Y2MnPd3Si4 (space group P-4m2, No. 115); DFT (r2SCAN); elastic constant C11: 200 GPa; elastic constant C12: 74.8 GPa; elastic constant C13: 95.4 GPa; elastic constant C33: 216 GPa; elastic constant C44: 77.1 GPa; elastic constant C66: 60.5 GPa
NaVH3BP2O10 (space group C2/c); r2SCAN+U; elastic constant C11: 104 GPa; elastic constant C12: 26.0 GPa; elastic constant C13: 24.0 GPa; elastic constant C22: 116 GPa; elastic constant C23: 72.2 GPa; elastic constant C33: 144 GPa
BaAlPbH (space group P3m1, No. 156); r2SCAN+rVV10; elastic constant C11: 104 GPa; elastic constant C12: 21.7 GPa; elastic constant C13: 19.4 GPa; elastic constant C33: 55.8 GPa; elastic constant C44: 34.5 GPa; elastic constant C14: -14.8 GPa
B20 RuGe (space group P2_13, No. 198); DFT (r2SCAN); elastic constant C11: 261 GPa; elastic constant C12: 150 GPa; elastic constant C44: 124 GPa
Sr2ScMoO6 (space group C2/m, No. 12); r2SCAN+U; elastic constant C11: 270 GPa; elastic constant C12: 93.0 GPa; elastic constant C13: 120 GPa; elastic constant C22: 278 GPa; elastic constant C23: 98.9 GPa; elastic constant C33: 284 GPa
Cu3Ag (space group Pmmn, No. 59); DFT (r2SCAN); elastic constant C11: 213 GPa; elastic constant C12: 131 GPa; elastic constant C13: 96.1 GPa; elastic constant C22: 149 GPa; elastic constant C23: 138 GPa; elastic constant C33: 173 GPa
NbMo4Ir5 (space group P4/mmm); DFT (r2SCAN); elastic constant C11: 631 GPa; elastic constant C12: 98.0 GPa; elastic constant C13: 218 GPa; elastic constant C33: 547 GPa; elastic constant C44: 206 GPa; elastic constant C66: 94.9 GPa
ZrP2Se6 (space group R3, No. 146); r2SCAN+rVV10; elastic constant C11: 52.7 GPa; elastic constant C12: 17.5 GPa; elastic constant C13: 2.4 GPa; elastic constant C33: 25.7 GPa; elastic constant C44: 7.9 GPa; elastic constant C14: -0.4 GPa